DFT results

Q: What does HSE06 hybrid DFT give for interstitial Ga in alpha-AgGaO2 in R-3m (remark: further charges may be stable)?
A: The ZPL of the conduction-band-to-defect transition (initial charge state +2) is 1.25 eV, the Franck–Condon shift for electron capture at charge +2 is 0.46 eV, the average vibrational quantum for electron capture by a centre of charge +2 is 56 meV, the Huang–Rhys factor (lower bound) for electron capture in the +2 charge state is 8.2, the classical barrier height Eb for radiationless electron capture at defect charge +2 is 0.34 eV and the luminescence peak if a centre of charge +2 captures an electron radiatively is 0.79 eV.

Q: What does r2SCAN+U give for cubic TiGeF6 in Fm-3m, No. 225?
A: The bulk modulus is 66 GPa.

Task: estimate the r2SCAN meta-GGA result for rhombohedral cadmium carbodiimide in R-3m, No. 166.
Answer: ε(0) 11.0

Q: What does r2SCAN meta-GGA give for FeRh4In3 in P4/mmm?
A: The density of states at the Fermi energy is 0.32 per eV per atom.

Q: What does r2SCAN meta-GGA give for AlHfZn4 in P6/mmm?
A: The density of electronic states g(E) within roughly 0.2 eV on either side of the Fermi level is 0.235 states/eV per atom, the direction-averaged ωp is 5.107 eV, the basal-plane Drude plasma energy ħω_p is 4.326 eV, the c-axis Drude plasma frequency is 6.388 eV, the mean ρ0 × λ over crystal directions is 15.64 10⁻¹⁶ Ω m² and the in-plane ρλ product is 20.16 10⁻¹⁶ Ω m².

Q: What does r2SCAN meta-GGA give for the (310) tetragonal Zr5Te4 surface in I4/m, No. 87 (terminated by Te (out of ZrTe), with Zr, Te, Zr (out of ZrTe) and Zr beneath)?
A: The out-of-plane displacement of outer tellurium atoms (positive away from the slab centre) is -0.01 angstrom.

Task: estimate the r2SCAN meta-GGA result for orthorhombic Ru2Ge3 in Pbcn, No. 60.
Answer: shear elastic modulus 105 GPa and Young's modulus E 264 GPa

Q: What does r2SCAN meta-GGA give for VNiSi in Pnma?
A: The log-log slope of magnetic moment versus volume is 4.30 and the bulk modulus is 169 GPa.

Task: estimate the r2SCAN meta-GGA result for TiRhGa in P63/mmc.
Answer: shear elastic modulus 58.9 GPa, Young's modulus E 159 GPa, lateral contraction ratio ν 0.35, crystallographic density Dx 8.40 g/cm³, bulk modulus 175 GPa and universal anisotropy index A^U 1.4

Q: What does r2SCAN meta-GGA give for hexagonal SnIn5SrBa4 in P-6m2, No. 187?
A: The real permittivity ε′ at 633 nm is -1.7 and the imaginary part of the relative permittivity at 633 nm is 22.

Q: What does DFT (PBEsol) give for the (10-11) hexagonal ThInY2N2 surface in P6_3/mmc, No. 194?
A: The surface energy per unit area is 1.37 J/m^2.

Task: estimate the r2SCAN+rVV10 result for cubic Cd3HgSe4 in P-43m, No. 215 (300 K).
Answer: median phonon MFP for thermal transport 7.4 nm, median vg of heat-carrying phonons 1.5 km s⁻¹ and median lifetime of the phonons responsible for heat conduction 5.6 ps

Task: estimate the r2SCAN meta-GGA result for the interface between AuGa2 and AlGaN2(000-1).
Answer: interface energy per unit area 1.65 J/m^2

Task: estimate the r2SCAN meta-GGA result for tetragonal ZrHfGe2O8 in I-4m2, No. 119 (300 K).
Answer: frequency at 50% cumulative lattice thermal conductivity 78 cm^-1 and frequency at 90% cumulative lattice thermal conductivity 222 cm^-1

Task: estimate the DFT (PBEsol) result for rhombohedral AuBa2As in R-3m, No. 166.
Answer: lowest zone-centre optic mode frequency (negative when imaginary) 57.40 cm^-1

Task: estimate the HSE06 hybrid DFT result for rutile stannic oxide in P4_2/mnm, No. 136 (+2% (100) biaxial strain, out-of-plane dimension fixed).
Answer: theoretical minimum vertical band gap 2.296 eV
Experimentally, unstrained SnO2 (rutile, P42/mnm) has a band gap of 3.62 eV (298 K).

Task: estimate the r2SCAN meta-GGA result for monoclinic AuAgMg4 in C2/m, No. 12.
Answer: formation energy per atom -0.30 eV/atom

Task: estimate the r2SCAN+rVV10 result for the ZrTe2/ML α-In2Se3 (tetrahedral In down) junction.
Answer: unrelaxed W_sep 0.274 J/m^2, vertical separation dz at the interface 3.251 angstrom, work function Φ of the contact 5.036 eV and VL shift on addition of the two-dimensional layer 1.332 eV

Task: estimate the r2SCAN meta-GGA result for monoclinic IrBa3C4 in C2/m, No. 12.
Answer: reflectance at a wavelength of 450 nm 34 %, reflectance at a wavelength of 550 nm 36 %, reflectance at a wavelength of 633 nm 35 % and reflectance at a wavelength of 650 nm 35 %

Q: What does r2SCAN+U give for Zn2Co3O8 in P63mc?
A: The E_above_hull is 112 meV per atom and the crystallographic density Dx is 5.69 g/cm³.

Q: What does r2SCAN meta-GGA give for ThIr2Zn2 in P4/mmm?
A: The unsigned quadrupole coupling constant (QCC) of Zn is 32.8 MHz and the max. NQR freq. (Zn) is 9.55 MHz.

Q: What does r2SCAN meta-GGA give for monoclinic OsZnCa2O6 in P2_1/c, No. 14?
A: The NN Os–O separation is 1.91 angstrom, the NN Zn–O separation is 2.06 angstrom and the NN Ca–O separation is 2.32 angstrom.

Q: What does r2SCAN+rVV10 give for cubic PrNaTe2 in Fd-3m, No. 227?
A: The mean Na Bader volume is 10.2 Å3, the mean Pr Bader volume is 22.1 Å3 and the mean Te Bader volume is 50.4 Å3.

Task: estimate the HSE06 hybrid DFT result for orthorhombic In4NiCoY2 in Amm2, No. 38.
Answer: theoretical band gap 0.00 eV